compound; space group; case; theory; remark; result; experiment
La2MnRhSi4; Amm2; -; r²SCAN; -; "shortest Si–Si bond length 2.41 Å; closest Mn–Si contact distance 2.45 Å; closest Rh–Si contact distance 2.45 Å; closest La–Si contact distance 3.18 Å"; -
CaVO(AsO4); P21; -; r²SCAN; -; "Ps 2.3 μC/cm2; upper limit of the energy barrier to polarisation reversal 1.6 meV per atom; polar well depth ΔE per atom (upper bound) 1.6 meV per atom; intrinsic coercive field Ec (upper bound) 22.3 MV/cm; energy of the nonpolar reference structure relative to the polar phase 1.6 meV per atom"; -
AgCd2InSe4; I-42m; -; PET-OMAD-S (machine-learned potential); -; "frequency of the lowest Γ-point optical mode (negative values denote imaginary frequencies) 37.45 cm⁻¹; orientation-averaged phonon thermal conductivity at room temperature 3.127 W/m·K; lattice thermal conductivity perpendicular to the c axis at room temperature 3.113 W/m·K; lattice contribution to the c-axis thermal conductivity at room temperature 3.154 W/m·K; average κL at room temperature (isotopically pure) 3.151 W/m·K"; -
Ba2FeCrO5; P-3m1; -; r2SCAN+U; -; "highest magnetic moment on any atom 3.64 μ_B; magnetic polarization J 0.00 T; energy gain of the FM state over the most stable alternative spin configuration -140 meV per magnetic atom"; -
Y2NiPdGa4; Amm2; -; r²SCAN; -; "bandwidth of hyperbolic dispersion 0.00 eV; ⟨ε2^inter⟩ (800–2500 nm) 27"; -
La2FeInO6; C2/m; -; r2SCAN+U; -; "elastic shear modulus 63 GPa; Young's modulus of elasticity 169 GPa"; -
Cs2CdS2; Ibam; biaxial ε∥ = -0.8%, (010) plane; optB86b-vdW; -; calculated bandgap 2.27 eV; -
L21 TiFe2Al; -; -; TASK; doubtful; net magnetic moment μ 0.80 μB per atom; TiFe2Al (phase not stated): saturation moment per atom 0.0275 μB (4.2 K)
Ba3Fe10SnO20; C2/m; -; r2SCAN+U; -; "formation energy relative to the convex hull 15 meV per atom; theoretical density 4.86 g cm⁻³; ΔEf with SOC -2.012 eV/atom"; -
GaN; -; Mo interstitial migration, +2 charge state, unpaired electrons: 2; r²SCAN; -; "2D migration barrier in the (0 0 1) plane 1.31 eV; upper bound for the barrier height of long-range 3-D migration 1.66 eV"; -
Y4Ni6Al23; C2/m; -; r²SCAN; -; "mean net atomic charge of Y from Bader analysis 1.48 e; mean net atomic charge of Ni from Bader analysis -3.84 e; mean net atomic charge of Al from Bader analysis 0.75 e"; -
Sr3Cu2Zn2As4; P-3m1; -; r²SCAN; -; "vibrational Helmholtz free energy at 50 K 25 meV per atom; vibrational Helmholtz free energy at 100 K 20 meV per atom; vibrational Helmholtz free energy at 200 K -3 meV per atom; vibrational Helmholtz free energy at 298 K -36 meV per atom; vibrational Helmholtz free energy at 600 K -184 meV per atom; vibrational Helmholtz free energy at 1000 K -439 meV per atom"; -